Computed values

SbI3Br2Cl6 in P-1, #2 by r2SCAN+rVV10 → B/G ratio 1.87, longitudinal wave speed cL 2.25 km s⁻¹, shear sound velocity 1.26 km s⁻¹, vm 1.40 km s⁻¹, Debye temperature 130 K, minimum lattice thermal conductivity κ_min 0.26 W/mK
MnCoAs2 in Pmc21, #26 by DFT-r2SCAN (remark: metallic, and in good metals electrons carry most of the heat) → B/G ratio 1.33, longitudinal wave speed cL 4.87 km s⁻¹, shear sound velocity 2.99 km s⁻¹, vm 3.30 km s⁻¹, Debye temperature 401 K, minimum lattice thermal conductivity κ_min 1.0 W/mK
ScZrRh in Cmcm, #63 by DFT-r2SCAN (remark: metallic, and in good metals electrons carry most of the heat) → B/G ratio 2.11, longitudinal wave speed cL 4.99 km s⁻¹, shear sound velocity 2.69 km s⁻¹, vm 3.00 km s⁻¹, Debye temperature 335 K, minimum lattice thermal conductivity κ_min 0.81 W/mK
V6AuSi in Pm-3, #200 by DFT-r2SCAN (remark: metallic, and in good metals electrons carry most of the heat) → B/G ratio 2.00, longitudinal wave speed cL 6.48 km s⁻¹, shear sound velocity 3.55 km s⁻¹, vm 3.96 km s⁻¹, Debye temperature 494 K, minimum lattice thermal conductivity κ_min 1.3 W/mK